Calculated properties

## SrMnTeO6 (P312)
SCAN+rVV10 results
cell volume (9 atoms): 119.9 Å³
volume per atom: 13.32 Å³

## delafossite copper scandium oxide (R-3m)
GGA-PBEsol results
cell volume (hexagonal axes): 150.5 Å³
number of formula units Z: 3

## barium zirconium oxide Ba5Zr2O9 (P2/c)
r2SCAN meta-GGA results
cell volume: 565.8 Å³
number of atoms in the cell: 32

## NbSi (Cmmm)
GGA-PBEsol results
cell volume: 61.72 Å³
number of atoms in the cell: 4

## Heusler TiFe2Sn (Fm-3m)
GGA-PBEsol results
cell volume (Z = 4): 211.6 Å³

## Al4Sb3As (P-43m)
r2SCAN+rVV10 results
cell volume: 219.8 Å³
number of formula units Z: 1
volume per atom: 27.48 Å³

## SbGa3P3As (R3m)
r2SCAN meta-GGA results
cell volume (hexagonal axes): 554.5 Å³
number of atoms in the cell: 24

## intermetallic TaIrCu2Ni2 (Imm2)
GGA-PBEsol results
cell volume: 145.4 Å³
number of formula units Z: 2